CdYSn2 [P4/mmm] by HSE06 -> elastic constant C13 44.20 GPa, elastic constant C33 107.7 GPa, elastic constant C44 22.15 GPa, Poisson's ratio (Hill average) 0.343, longitudinal speed of sound in a polycrystal 3.529 km/s, transverse speed of sound in a polycrystal 1.726 km/s
RbAuBr2Cl [C2/m] by r2SCAN+rVV10 -> hole mass (along b) 0.15 m_e, hole mass (at 5° from c) 0.27 m_e, hole mass (at 5° from the normal to the bc plane) 1.3 m_e
CeFeGe3 [I4mm] by r2SCAN -> mean Bader charge (Ce) 1.49 e, mean Bader charge (Fe) -0.21 e, mean Bader charge (Ge) -0.43 e
C₁₅H₁₂ClN₃O [P1̄, triclinic] by r2SCAN+rVV10 -> energy of formation -0.04 eV/atom
Sc3Zr [P63/mmc] by r2SCAN -> electrons per atom (filled shells, Sc 3d) 1.8, band centre from the Fermi level (filled shells, Sc 3d) -0.94 eV, electrons per atom (filled shells, Zr 4d) 3.3, band centre from the Fermi level (filled shells, Zr 4d) -1.05 eV
Sc2VRh5B2 [P4/mbm] by r2SCAN+rVV10 -> density of states within about 0.4 eV of the Fermi level 0.390 states/eV per atom, spin polarisation near the Fermi level 39.02 %, largest spin moment on one atom 1.323 μB
CuMg₃O₄ [Pm3̄m, cubic] by r2SCAN -> highest mode slope 4.1 cm-1/GPa, highest mode Gruneisen parameter 1.34, least Gruneisen parameter of modes from 50 cm-1 0.61, bulk modulus 175 GPa
SiHBr [P21/m] by the Bethe-Salpeter equation (on r2SCAN's bands) -> binding energy of the lowest singlet exciton by the Bethe-Salpeter equation 0.890 eV, height of the first bright exciton above the lowest singlet 0.000 meV, separation of the lowest singlet from the first that isn't dark 0.000 meV, total oscillator strength of the first bright exciton 1.12 per nm³, best-polarised oscillator strength of the first bright exciton 3.3 per nm³, height of the lowest singlet exciton above the lowest triplet 202.5 meV
lithium niobite (LiNbO₂) by r2SCAN with spin–orbit coupling -> undoped conductivity over relaxation time (a, 900 K) 0.00019 ×10¹⁸ per Ω m s
Ba₄Mg(CN₂)₄F₂ [P2₁/c, monoclinic], hole transport by HSE06 with spin–orbit coupling -> Seebeck coefficient at 600 K (doping 1e+18 per cm³) 701 μV/K, Seebeck coefficient at 600 K (doping 1e+19 per cm³) 503 μV/K, Seebeck coefficient at 600 K (doping 1e+20 per cm³) 307 μV/K, Seebeck coefficient at 600 K (doping 1e+21 per cm³) 118 μV/K
Ba₂Ga₆O₁₁ [Pnnm, orthorhombic] by r2SCAN -> bulk modulus 113 GPa
amorphous Ge38In10Se52 by r2SCAN+rVV10 (remark: a learned potential made the glass) -> electronic dielectric constant 12.0, static dielectric constant 25.2
BaAg3Ge [I4mm] by r2SCAN -> absorption of a small sphere in water (400 to 700 nm) 21 μm²/μm³, absorption of a small sphere in water (700 to 1350 nm) 6.3 μm²/μm³
MgAg₂GeSe₄ [I4̄, tetragonal] by B1WC -> volume 25.1 Å³/atom
AgInP₂Se₆ [P3̄1c, trigonal] by r2SCAN with spin–orbit coupling (remark: The undoped crystal's own electrons and holes change the coefficient by 10 μV/K or more up to 10¹⁹ per cm³ at 900 K, and the second set's often at heavier doping and lower temperature too. Those values hang on the gap, and on giving electrons and holes the same relaxation time. r2SCAN usually makes a gap too narrow. HSE06 gives these bands a gap of 1.42 eV) -> undoped Seebeck coefficient with scattering by density of states (600 K) -742 μV/K, undoped Seebeck coefficient with scattering by density of states (900 K) -478 μV/K
Fe–Co–B metallic glass (62 at.% Fe, 19 at.% Co and 19 at.% B) by r2SCAN (remark: a learned potential made the glass) -> density 7.576 g/cm³, mean coordination 12.32, mean bond length 2.469 Å, formation energy 0.018 eV/atom
Mo₄Rh [R3̄m, rhombohedral] by r2SCAN -> resistivity from phonons at 300 K (in the basal plane) 44.42 μΩ cm, resistivity from phonons at 300 K (along c) 28.96 μΩ cm, electron-phonon coupling constant λ 0.974, electrons' mean free path at 300 K 2.706 nm
Co₄PtPd₂Ni₃ [P4mm, tetragonal], under an applied pressure of 20 GPa by PBEsol -> change in volume -7.055 %
Pd₄Se [P4̄2₁c, tetragonal] by HSE06 -> calculated band gap 0.00 eV; vs measured: band gap 0 eV (a metal, no gap)
Ti₃Pd₂Zn [P4mm, tetragonal] by r2SCAN -> resistivity times mean free path along worst axis 21.2 ×10⁻¹⁶ Ω m², spin polarisation of current -14 %
Ba2AgGa [P21/m] by r2SCAN -> interband ε2 (3 eV) 7.1, interband ε2 (5 eV) 3.2
Ba₂Fe₆O₁₁ [P321, trigonal] by r2SCAN+U -> largest atomic moment 3.65 μB, magnetisation 0.00 T, lead of parallel spins over the best other order -274 meV per magnetic atom
Eu₂BN₂I [P2₁/m, monoclinic] by r2SCAN -> shear modulus 16.4 GPa, Young's modulus 43.0 GPa, Poisson ratio 0.31, density 5.69 g/cm³, hydrostatic bulk modulus 37.2 GPa, universal anisotropy index 0.47; vs measured: Eu2BN2I (monoclinic): density 5.57 g/cm³ (X-ray density from lattice parameters)
HfNbMoZn [P4mm, tetragonal] by r2SCAN -> interband ε2 (0.5 eV) 53, interband ε2 (0.75 eV) 40, interband ε2 (1 eV) 34, interband ε2 (1.25 eV) 29, interband ε2 (1.5 eV) 29, interband ε2 (2 eV) 24
Mg₂Cd₂SeTe₃ [Fmm2, orthorhombic] by PET-OMAD-S (machine-learned potential) -> lowest optical phonon at the zone centre (negative if imaginary) 38.00 cm⁻¹, mean lattice thermal conductivity at 300 K 3.960 W/(m K), mean lattice thermal conductivity at 300 K with a single isotope of each element 4.026 W/(m K)
LaCoPoO6 [P312], +4.5% biaxial strain in the (0001) plane by PBEsol+U -> calculated band gap 0.93 eV
HfPd8Zn2 [C2/m] by r2SCAN -> mean interband ε2 from 800 to 2500 nm 43
InPaO4 [C2/c], neutral O vacancy by r2SCAN -> change of the net moment by a vacancy 0.00 μB
CeGdSe₃ [Pnma, orthorhombic] by r2SCAN+rVV10 -> field gradient Vzz (Gd) -5.63 ×10²¹ V/m², field gradient's asymmetry (Gd) 0.46, quadrupole coupling size (Gd) 173 MHz, highest NQR line (Gd) 89.4 MHz
Zr₂TeSe [P4mm, tetragonal] by r2SCAN -> interband ε2 (3 eV) 7.6, interband ε2 (5 eV) 9.0
Sc₆Ag₂Al [Immm, orthorhombic] by r2SCAN -> states at the Fermi level per eV per atom of its element (Sc 3d) 0.95, states at the Fermi level per eV per atom of its element (Ag 4d) 0.061, states at the Fermi level per eV per atom of its element (Al 3p) 0.24
MgCd₂HgS₄ [I4̄2m, tetragonal], biaxially strained by -1% in the (001) plane by PBEsol -> lowest optical phonon at the zone centre (negative if imaginary) 41.03 cm⁻¹